| Formula | Symmetry | Functional | Volume of the conventional unit cell [Å³] | Number of formula units Z | Volume per atom [Å³] |
|---|---|---|---|---|---|
| SrGe2 | P-3m1 | rev-vdW-DF2 | 76.11 | 1 | 25.37 |